Calculated properties

[HSE06 multiphonon and radiative capture in SRH statistics] Be in 15 nm of Ga22In14N36: base-10 logarithm of the SRH lifetime τ_SRH = -8.92 s
[HSE06 multiphonon and radiative capture coefficients in Shockley-Read-Hall statistics] Ca incorporated in a 10-nanometer Ga28In8N36 film: base-10 logarithm of the SRH lifetime τ_SRH = -4.17 s
[HSE06 multiphonon and radiative capture in SRH statistics] Ba in 400 nm of Ga20In16N36, doped to 1e17 cm⁻³: base-10 logarithm of the SRH lifetime τ_SRH = -8.77 s
[HSE06 multiphonon and radiative capture in SRH statistics] Hg in Ga21In15N36 (400 nm thick, doping 2E17 cm-3): base-10 logarithm of the SRH lifetime τ_SRH = -5.71 s